Computed values

Crystal, Symmetry, Theory, Result
Al4GaRh5, "P4/mmm, no. 123", r²SCAN, nearest neighbours (Rh–Al) 2.58 Å; nearest neighbours (Rh–Ga) 2.59 Å
cesium hexaiodostannate double perovskite, -, r2SCAN+rVV10, nearest neighbours (Sn–I) 2.87 Å; nearest neighbours (Cs–I) 4.11 Å
AuKTe3U, "Cmcm, no. 63", r2SCAN+rVV10, nearest neighbours (Au–Te) 2.73 Å; nearest neighbours (U–Te) 3.07 Å; nearest neighbours (K–Te) 3.54 Å
FeO3Zn, "P-1, no. 2", r2SCAN+U, nearest neighbours (Fe–O) 1.82 Å; nearest neighbours (Zn–O) 1.97 Å
Cl4Cs2I2Ta, "I4/mmm, no. 139", r2SCAN+rVV10, nearest neighbours (Ta–Cl) 2.41 Å; nearest neighbours (Ta–I) 2.81 Å; nearest neighbours (Cs–Cl) 3.77 Å
Al7InSr2, "P-4m2, no. 115", r²SCAN, nearest neighbours (Al–Al) 2.60 Å; nearest neighbours (In–Al) 2.75 Å; nearest neighbours (Sr–Al) 3.45 Å
AlY2Zn2, "P4/mbm, no. 127", r²SCAN, nearest neighbours (Zn–Zn) 2.50 Å; nearest neighbours (Zn–Al) 2.74 Å; nearest neighbours (Y–Zn) 2.96 Å
Cl12Mg5Mn, "C2/m, no. 12", r2SCAN+U+rVV10, nearest neighbours (Mg–Cl) 2.50 Å; nearest neighbours (Mn–Cl) 2.54 Å
ScCrPoO6, P-31c, r²SCAN, nearest neighbours (Cr–O) 1.94 Å; nearest neighbours (Po–O) 2.10 Å; nearest neighbours (Sc–O) 2.15 Å
Na3PaS6Sn2, "C2/m, no. 12", r²SCAN, nearest neighbours (Pa–S) 2.66 Å; nearest neighbours (Sn–S) 2.86 Å; nearest neighbours (Na–S) 2.88 Å
Ba5O21Tm8Zn4, "I4/m, no. 87", r²SCAN, nearest neighbours (Zn–O) 1.97 Å; nearest neighbours (Tm–O) 2.24 Å; nearest neighbours (Ba–O) 2.64 Å
Fr2SnBrCl5, I4mm, r2SCAN+rVV10, nearest neighbours (Sn–Cl) 2.45 Å; nearest neighbours (Sn–Br) 2.61 Å; nearest neighbours (Fr–Cl) 3.71 Å
Rb3CmAt6, "C2, no. 5", r2SCAN+rVV10, nearest neighbours (Cm–At) 3.19 Å; nearest neighbours (Rb–At) 3.65 Å
Ba2LuCmO6, "Fm-3m, no. 225", r²SCAN, nearest neighbours (Cm–O) 2.15 Å; nearest neighbours (Lu–O) 2.17 Å; nearest neighbours (Ba–O) 3.05 Å
Cm(NO3)(OH)2, "P2_1, no. 4", r2SCAN+rVV10, nearest neighbours (H–O) 0.97 Å; nearest neighbours (N–O) 1.22 Å; nearest neighbours (Cm–O) 2.40 Å
CaSr5, "Amm2, no. 38", r²SCAN, nearest neighbours (Sr–Ca) 4.19 Å; nearest neighbours (Sr–Sr) 4.19 Å